First-principles data

Q: What does DFT (r2SCAN) give for SnIr6Sc in Fm-3m, no. 225?
A: The magnetic moment is 0.00 μB/formula unit.

Task: estimate the DFT (r2SCAN) result for GdNaCs2H6 in Fm-3m, no. 225 (remark: the magnetic order is undecided).
Answer: net magnetic moment 0.00 μB/formula unit

Task: estimate the DFT (r2SCAN) result for Ni4ZnO5 in C2/m, no. 12.
Answer: total spin moment 0.00 μB per formula unit

Task: estimate the DFT (r2SCAN) result for La3MnO in Pm-3m.
Answer: total spin moment 4.0 μB/formula unit

Task: estimate the PBEsol+SOC result for Al3FeTaZr in R3m, no. 160 (remark: another spin order may be lower).
Answer: magnetic moment per formula unit 1.97 μB

Task: estimate the DFT (r2SCAN) result for Sn3Pt3ZrTh2 in Imm2, no. 44.
Answer: total spin moment 0.00 μB per formula unit

Task: estimate the DFT-PBE result for FeNbP in Pnma, no. 62.
Answer: total spin moment per formula unit 0.00 μB

Q: What does DFT-PBEsol give for CoCaF4 in Cmmm, no. 65 (remark: other calculations of this phase find no net moment)?
A: The total magnetization is 3.0 μB per formula unit.